Calculated properties

NbRhGa (P-6m2, No. 187) was studied in r2SCAN, where its ΔEf equals -0.58 eV per atom.